Calculated properties

crystal  space group  method  result
ilmenite-type NiO3Ti  -  GGA-PBE  unit cell volume (hexagonal axes) 307.8 Å³; number of formula units Z 6; volume per atom 10.26 Å³
NaK3S2  Fd-3m  MACE-MPA-0 (machine-learned potential)  conventional cell volume 2984 Å³; number of atoms in the cell 96